| crystal | symmetry | functional | result |
|---|---|---|---|
| Hg5Te4Se | R3m | r2SCAN+rVV10 | Bader partial charge averaged over Hg sites 0.22 e; Bader partial charge averaged over Te sites -0.16 e; Bader partial charge averaged over Se sites -0.44 e |
| Li2NpPuS4 | P2/m | r2SCAN | Bader partial charge averaged over Li sites 0.91 e; Bader partial charge averaged over Np sites 1.87 e; Bader partial charge averaged over Pu sites 1.78 e; Bader partial charge averaged over S sites -1.37 e |
| Mg-Au-Zn compound Mg₆Au₅Zn | Immm, No. 71 | r2SCAN | Bader partial charge averaged over Mg sites 1.61 e; Bader partial charge averaged over Au sites -1.79 e; Bader partial charge averaged over Zn sites -0.72 e |
| Mg-Pd-Ga-Sn compound Mg₂Pd₄GaSn | R-3m, No. 166 | r2SCAN | Bader partial charge averaged over Mg sites 1.61 e; Bader partial charge averaged over Pd sites -0.97 e; Bader partial charge averaged over Ga sites 0.38 e; Bader partial charge averaged over Sn sites 0.25 e |
| C₆H₁₈O₆P₃RuS₆ | C2/c, No. 15 | r2SCAN+rVV10 | Bader partial charge averaged over Ru sites 0.86 e; Bader partial charge averaged over H sites 0.06 e; Bader partial charge averaged over C sites 0.41 e; Bader partial charge averaged over P sites 2.74 e; Bader partial charge averaged over O sites -1.36 e; Bader partial charge averaged over S sites -0.75 e |
| YHfZn17 | R3m | r2SCAN | Bader partial charge averaged over Y sites 1.61 e; Bader partial charge averaged over Hf sites 1.47 e; Bader partial charge averaged over Zn sites -0.18 e |
| Y-Co-Au-Al compound Y₂CoAuAl₄ | Amm2, No. 38 | r2SCAN | Bader partial charge averaged over Y sites 1.62 e; Bader partial charge averaged over Co sites -3.17 e; Bader partial charge averaged over Au sites -3.49 e; Bader partial charge averaged over Al sites 0.86 e |
| silver cadmium chloride AgCd₅Cl₁₂ | C2/m, No. 12 | r2SCAN+rVV10 | Bader partial charge averaged over Ag sites 0.85 e; Bader partial charge averaged over Cd sites 1.21 e; Bader partial charge averaged over Cl sites -0.58 e |
| Mn-Ga compound Mn₃Ga | Fm-3m, No. 225 | r2SCAN | Bader partial charge averaged over Mn sites 0.22 e; Bader partial charge averaged over Ga sites -0.66 e |
| Na₂ZnGe₂Se₆ | I4/mcm, No. 140 | r2SCAN+rVV10 | Bader partial charge averaged over Na sites 0.87 e; Bader partial charge averaged over Zn sites 0.83 e; Bader partial charge averaged over Ge sites 1.02 e; Bader partial charge averaged over Se sites -0.77 e |
| Ca3PtGa3 | C2/m | r2SCAN | Bader partial charge averaged over Ca sites 1.36 e; Bader partial charge averaged over Pt sites -1.69 e; Bader partial charge averaged over Ga sites -0.80 e |
| chalcopyrite ZnSnN₂ | - | r2SCAN | Bader partial charge averaged over Zn sites 1.11 e; Bader partial charge averaged over Sn sites 1.99 e; Bader partial charge averaged over N sites -1.55 e |
| tungsten chloride WCl₅ | C2/m, No. 12 | r2SCAN+U+rVV10 | Bader partial charge averaged over W sites 2.34 e; Bader partial charge averaged over Cl sites -0.47 e |
| ordered RbSe₀.₅S₁.₅ | C2/c, No. 15 | r2SCAN+rVV10 | Bader partial charge averaged over Rb sites 0.81 e; Bader partial charge averaged over Se sites 0.08 e; Bader partial charge averaged over S sites -0.57 e |
| Sc-Au-Ga compound Sc₆AuGa₅ | Cmmm, No. 65 | r2SCAN | Bader partial charge averaged over Sc sites 1.44 e; Bader partial charge averaged over Au sites -1.82 e; Bader partial charge averaged over Ga sites -1.36 e |
| LiOsO4 | P2/c | r2SCAN | Bader partial charge averaged over Li sites 0.92 e; Bader partial charge averaged over Os sites 2.73 e; Bader partial charge averaged over O sites -0.91 e |